DFT results

When Zr₂WGe₂Si₄ in C222 (using the Ta₂WGe₂Si₄ cell parameters) is calculated with r²SCAN+SOC, the density of electronic states g(E) within roughly 0.2 eV on either side of the Fermi level is 0.213 states/eV per atom.
We ran BEEF-vdW on Sr2PtAl in R3m and found that its density of electronic states g(E) within roughly 0.2 eV on either side of the Fermi level is 0.851 states/eV per atom and its Fermi velocity averaged over the Fermi surface is 4.077 10⁵ m/s.